r2SCAN+rVV10 predicts that C$_8$H$_{10}$CuN$_4$O$_6$ (space group P$\bar{1}$, No. 2) has a cell volume per atom of 9.1 A^3/atom.